Calculated properties

barium sulfide (BaS) [Pm$\bar{3}$m] | HSE06 hybrid DFT | unit cell volume (Z = 1) 55.75 Å³ | volume per atom 27.88 Å³
tellurium (Te) [Pm$\bar{3}$m] | PET-OMAD-S (machine-learned potential) | unit cell volume (1 atom) 31.13 Å³
Ti3N2P2 [P21/m] | DFT-LDA | unit cell volume (Z = 2) 203.8 Å³ | volume per atom 14.56 Å³
lacunar spinel GaV$_4$S$_8$ [F$\bar{4}$3m] | r2SCAN meta-GGA | unit cell volume 913.6 Å³ | number of atoms in the cell 52
InAuCuSb [P3m1] | PET-OMat-S (machine-learned potential) | volume of the unit cell (Z = 1) 84.96 Å³
heazlewoodite-type trinickel diselenide | r2SCAN+rVV10 | cell volume V (hexagonal axes) 219.9 Å³ | number of formula units Z 3
Ti$_4$Cr$_2$Ge$_3$C$_3$ [C2/c] | r2SCAN meta-GGA | unit cell volume (48 atoms) 607.7 Å³
CoNiAl$_2$ [P4/mmm] | r2SCAN meta-GGA | unit cell volume 45.93 Å³ | number of formula units Z 1